{"compound": "CuScSn", "space_group": "P-62m, hexagonal", "method": "r2SCAN meta-GGA", "conventional cell volume (Z = 3) [Å³]": 170.3, "volume per atom [Å³]": 18.92}
{"compound": "F6LiV", "space_group": "Fm-3m, cubic", "method": "r2SCAN meta-GGA", "conventional cell volume (Z = 4) [Å³]": 433.0}
{"compound": "rhombohedral Lu6MoO12", "space_group": "R-3", "method": "PET-OMAD-S (machine-learned potential)", "conventional cell volume (hexagonal axes) [Å³]": 731.5, "number of atoms in the cell": 57}
{"compound": "S7SeW4", "space_group": "Pm, monoclinic", "method": "MACE-MPA-0+D3(BJ) (machine-learned potential)", "conventional cell volume [Å³]": 218.0, "number of formula units Z": 1, "volume per atom [Å³]": 18.17}
{"compound": "ZnSn3O4", "space_group": "P4mm", "method": "MACE-MPA-0+D3(BJ) (machine-learned potential)", "conventional cell volume [Å³]": 137.4, "number of formula units Z": 1, "volume per atom [Å³]": 17.18}
{"compound": "AsNa6PS8", "space_group": "Pm, monoclinic", "method": "PET-MAD-S 1.6 (machine-learned potential)", "conventional cell volume (16 atoms) [Å³]": 421.3}
{"compound": "C2GePb5", "space_group": "Pmm2, orthorhombic", "method": "LAK", "conventional cell volume [Å³]": 232.4, "number of atoms in the cell": 8}
{"compound": "MoTiV2", "space_group": "F-43m, cubic", "method": "DFT-LDA", "conventional cell volume [Å³]": 220.2, "number of atoms in the cell": 16}